Simulation summary

Within r2SCAN+rVV10, La1 Se6 Y3 (P21/m, monoclinic) is found to have a magnetic moment of 0.00 μB/formula unit.
F6 Fe1 Hg1 (P-1, triclinic) was studied in r2SCAN+U+rVV10, where its magnetic moment equals 0.00 μB per formula unit.
Within DFT (r2SCAN), Si3 W1 (Pmma, orthorhombic) is found to have a total spin moment of 0.00 μB per formula unit.
Mo1 N1 Ti1 (P4/nmm, tetragonal) was studied in DFT (r2SCAN), where its magnetic moment equals 0.00 μB per formula unit.
Within DFT-LDA, Mn6RuPdN2 (P4/mmm) (remark: doubtful; another spin order may be lower) is found to have a magnetic moment of 10.07 μB/formula unit.
MgTiOsSn (F-43m) was studied in DFT (r2SCAN), where its magnetic moment per formula unit equals 0.00 μB.
Within r2SCAN+rVV10, Bi1 In1 Te2 (R-3m, rhombohedral) is found to have a total spin moment per formula unit of 0.00 μB.
Within DFT (r2SCAN), KCrSe (P4/nmm) is found to have a net magnetic moment of 0.00 μB per formula unit.
O5 Pt1 Sc1 Tm1 (P1, triclinic) was studied in DFT (r2SCAN) (remark: 4f moments left out), where its magnetic moment equals 0.00 μB/formula unit.
Ba4 O12 Pu1 Ru3 (R-3m, rhombohedral) was studied in r2SCAN+U, where its net magnetic moment equals 0.00 μB/formula unit.
Within TM, F2 Fe1 O2 Sr2 (I4/mmm, tetragonal) (remark: another spin order may be lower) is found to have a total spin moment per formula unit of 3.56 μB.
Within DFT (r2SCAN), Ge1 Sc1 Tc1 (P-62m, hexagonal) is found to have a net magnetic moment of 0.00 μB per formula unit.
Within DFT (r2SCAN), Al1 Ga1 Sb2 (P-4m2, tetragonal) is found to have a net magnetisation per formula unit of 0.00 Bohr magnetons.
UCoGe (P63/mmc) was studied in DFT (r2SCAN), where its total spin moment equals 1.01 μB/formula unit.
Cr2CoPt9 (P4/mmm) was studied in DFT (r2SCAN), where its net magnetic moment equals 0.00 μB/formula unit.
Within r2SCAN+U+rVV10, V3MoO6 (R3) is found to have a total magnetic moment of 0.00 μB per formula unit.